Computed values

1. hexagonal gadolinium oxide: MACE-MPA-0 (machine-learned potential) cell volume V 72.16 Å³, number of atoms in the cell 5, volume per atom 14.43 Å³
2. SbAsSSe2 [C2/m]: rev-vdW-DF2 volume of the conventional unit cell 498.8 Å³, number of atoms in the cell 20, volume per atom 24.94 Å³
3. kesterite MgCu2SnS4: GGA-PBEsol cell volume V (16 atoms) 324.9 Å³
4. HfIrNiSi2 [Cccm]: SevenNet-l3i5 (machine-learned potential) cell volume V 294.1 Å³, number of atoms in the cell 20
5. In3N2P [Cmc2_1]: GGA-PBEsol volume of the unit cell 437.3 Å³, number of formula units Z 4
6. rhombohedral antimony [R-3m]: r2SCAN+rVV10 unit cell volume (hexagonal axes, 6 atoms) 184.6 Å³
7. sodium yttrium sulfide [R-3m]: SCAN unit cell volume (hexagonal axes, 12 atoms) 268.7 Å³, volume per atom 22.39 Å³
8. Mg2SiTe4 [I-42m]: HSE unit cell volume 484.3 Å³, number of atoms in the cell 14, volume per atom 34.59 Å³
9. CuNi2VS4 [P-42m]: PET-OMat-S (machine-learned potential) unit cell volume 149.0 Å³, number of formula units Z 1, volume per atom 18.63 Å³
10. LaGaAl [Amm2]: GGA-PBEsol volume of the unit cell (6 atoms) 142.6 Å³
11. Zn2ScAl3O8 [Cm]: GGA-PBE volume of the conventional unit cell 296.1 Å³, number of formula units Z 2
12. InAlAs2 [P-3m1]: optB88-vdW unit-cell volume (4 atoms) 88.22 Å³
13. KCoC4O4 [I-4]: PET-OMat-S (machine-learned potential) volume of the unit cell 360.8 Å³, number of formula units Z 2
14. ordered In0.5Ga0.5N [R3m]: GGA-PBEsol unit cell volume (hexagonal axes, 12 atoms) 161.1 Å³
15. NiAl6 [R-3m]: SevenNet-l3i5 (machine-learned potential) unit cell volume (hexagonal axes, 21 atoms) 319.6 Å³
16. RbCoCrF6 [F-43m]: r2SCAN+U unit cell volume (Z = 4) 507.6 Å³, volume per atom 14.10 Å³